Simulation summary

formula, space group, case, theory, remark, result, expt.
monoclinic BrCLaN₂, P2₁/m, -, r2SCAN meta-GGA, -, average La Bader charge 2.14 e; average C Bader charge 1.76 e; average N Bader charge -1.60 e; average Br Bader charge -0.70 e, -
tetragonal Be₂CuGaTe₄, I4̄2m, -, r2SCAN and r2SCAN+rVV10, signs depend on the cell's orientation, r63 -2.07 pm/V; r41 -1.98 pm/V, -
tetragonal BaFe₂P₂, I4/mmm, "neutral Ba vacancy (V_Ba), Ba-rich", r2SCAN meta-GGA, -, formation energy without structural relaxation 3.56 eV; change in net magnetic moment 0.0 μ_B, -
cubic AsRhTi, F4̄3m, -, DFT (PBEsol), -, elastic stiffness coefficient c44 75.88 GPa; Poisson's ratio (Hill) 0.345; aggregate compressional wave velocity VP 5.767 km s⁻¹; transverse sound velocity vt of the polycrystalline aggregate 2.807 km s⁻¹; θD from elastic constants 369.2 K, -
tetragonal AgAsIn₂Te₂, I4̄m2, -, r2SCAN+SOC, "The undoped crystal's own electrons and holes change the coefficient by 10 μV/K or more up to 10¹⁹ per cm³ at 300 K, up to 10¹⁹ at 600 K and up to 10²⁰ at 900 K, and the second set's often at heavier doping and lower temperature too. Those values, of which some even have their sign reversed, hang on the gap, and on giving electrons and holes the same relaxation time. r2SCAN usually makes a gap too narrow. HSE06 gives these bands a gap of 0.34 eV", intrinsic thermopower at 600 K with a scattering rate proportional to the density of states -46 μV/K; intrinsic thermopower at 900 K with a scattering rate proportional to the density of states -37 μV/K, -
La2(CN2)NCl, Cmmm, -, r2SCAN meta-GGA, -, ΔHf -1.60 eV/atom, -
tetragonal CuPS₄Sr, I4̄, -, r2SCAN+rVV10, -, elastic stiffness C11 64.5 GPa; elastic stiffness C12 26.9 GPa; elastic stiffness C13 29.6 GPa; elastic stiffness C33 34.0 GPa; elastic stiffness C44 16.0 GPa; elastic stiffness C66 10.9 GPa, -
magnesite (MgCO3), R-3c, -, r2SCAN+rVV10, -, ΔHf -2.26 eV/atom, formation enthalpy = -1112.9 kJ/mol (298 K)